Computed values

## Th2BiTe3(111) slab in P-4m2
r²SCAN+rVV10 results
E_vac − E_F: 3.6 eV

## Rh3ZrB(210) slab in Pm-3m
r2SCAN results
E_vac − E_F: 4.0 eV

## SnSc2N, thin (11-20)-oriented layer, roughly 10 angstroms thick, using the ordered phase's crystallographic axes
PBEsol results
E_vac − E_F: 3.1 eV

## C14 Ni3Ta2Si(10-12) slab
r2SCAN results
E_vac − E_F: 4.1 eV

## InZnZr2, thin (100)-oriented layer, approximately 11 Å in thickness, {110}-oriented in the parent tetragonal frame, tin in place of the outermost indium
HSE03 results
E_vac − E_F: 3.9 eV

## Al3Cu3Ir2(11-20) slab in P3m1, 6.2 Å slab
PBEsol results
E_vac − E_F: 4.8 eV

## ZnNb2Hf2(110) slab in I4/mmm, 7.0 Å slab
HSE06 results
E_vac − E_F: 4.4 eV

## MnFeGe in Pmmn, (001) surface, ending in Mn over Ge
r2SCAN results
E_vac − E_F: 3.9 eV

## Sn2Pd(101) slab in I4_1/acd, outermost layer Sn, subsurface 2 Sn
r2SCAN results
E_vac − E_F: 4.4 eV

## IrCuZnGa, (100) film, about 10 Å thick, with Au for the outermost Cu
PBEsol results
E_vac − E_F: 4.7 eV

## IrNiP6(100) slab in Pmmn
r2SCAN results
E_vac − E_F: 5.3 eV

## SnCu3(112) slab in I4/mmm, outermost layer SnCu3, subsurface SnCu3
r2SCAN results
E_vac − E_F: 4.6 eV

## Li3Sr3Ni4N4 in Immm, (001) surface, ending in Sr over LiNi2N2
r2SCAN results
E_vac − E_F: 2.5 eV

## CuScGe(20-21) slab in P-62m
r2SCAN results
E_vac − E_F: 4.0 eV

## AgPt2Pd3(101) slab in P4/mmm, outermost layer PdPt, subsurface PdAg
r2SCAN results
E_vac − E_F: 4.9 eV

## Mo3WNb4(100) slab in P4/mmm, outermost layer half a plane of Nb, subsurface WMo3
r2SCAN results
E_vac − E_F: 3.5 eV